monoclinic In4Y3N7 (C2/m, no. 12) was studied in GGA-PBEsol, where its cell volume V equals 372.5 Å³, its number of atoms in the cell equals 28 and its volume per atom equals 13.31 Å³. orthorhombic potassium tritelluride (Cmc21, no. 36) was studied in r2SCAN+rVV10, where its cell volume (20 atoms) equals 738.4 Å³. orthorhombic NbTaAsP (Imm2, no. 44) was studied in r²SCAN, where its volume of the unit cell equals 133.3 Å³ and its number of formula units Z equals 2. rhombohedral AlPtCaSr (R3m, no. 160) was studied in AM05, where its unit cell volume (hexagonal axes) equals 368.6 Å³ and its number of formula units Z equals 3. calcium carbide-I was studied in SCAN, where its unit-cell volume (6 atoms) equals 95.50 Å³. trigonal IrLiK2H6 (P-3m1, no. 164) was studied in r²SCAN, where its cell volume V equals 139.6 Å³, its number of formula units Z equals 1 and its volume per atom equals 13.96 Å³. Within r²SCAN, trigonal La2SSeH2 (P-3m1, no. 164) is found to have a conventional cell volume (6 atoms) of 113.8 Å³. trigonal Ga2InBiO6 (P-3m1, no. 164) was studied in GGA-PBEsol, where its conventional cell volume (Z = 1) equals 124.6 Å³. rhombohedral SnAlW3Nb3 (R3, no. 146) was studied in PET-OMAD-S (machine-learned potential), where its cell volume V (hexagonal axes) equals 400.9 Å³ and its number of atoms in the cell equals 24. Within PET-OMat-S (machine-learned potential), WHfMoO6 (P312) is found to have a conventional cell volume (Z = 1) of 109.1 Å³. monoclinic lithium tellurite (C2/c, no. 15) was studied in r2SCAN+D4, where its conventional cell volume equals 639.4 Å³ and its number of atoms in the cell equals 48. tetragonal MgFeMnV (P4/nmm, no. 129) was studied in PET-OMat-S (machine-learned potential), where its unit cell volume (8 atoms) equals 111.6 Å³ and its volume per atom equals 13.96 Å³. Within r2SCAN+rVV10, rhombohedral La3CsO5 (R3m, no. 160) is found to have a conventional cell volume (hexagonal axes, 27 atoms) of 504.6 Å³. Within GGA-PBEsol, monoclinic Cs2Te5 (C2/m, no. 12) is found to have a cell volume V of 563.0 Å³, a number of formula units Z of 2 and a volume per atom of 40.21 Å³. cubic BeRuTi2 (Fm-3m, no. 225) was studied in r²SCAN, where its unit cell volume (16 atoms) equals 221.4 Å³ and its volume per atom equals 13.84 Å³. Within LDA, trigonal lanthanum scandate (P3m1, no. 156) is found to have a unit cell volume of 65.75 Å³ and a number of atoms in the cell of 5.